1. Ti6PtTe2(10-10) surface in P-62m, 18.7 Å thick layer: HSE06 (remark: doubtful: it includes the strain energy of another functional's geometry) surface energy 1.44 J m-2